Computed values

tetragonal Bi1 La3 O4 (space group P4/mmm) / r2SCAN, for the best-conducting or the mean polarisation / lowest plasmon energy (best-conducting or mean polarization) 2.16 eV